Ca3CoN3 (space group P63/m), start: r²SCAN; spin-polarised G0W0 from r2SCAN (with r2SCAN+U's spin-orbit coupling added); Eg (r²SCAN+G₀W₀+SOC): 1.55 eV; CBM spin splitting (G0W0+SOC, r²SCAN starting point): 0.00 eV; energy of the lowest unoccupied d level above the conduction band minimum (G0W0 on r2SCAN, with SOC): 0.00 eV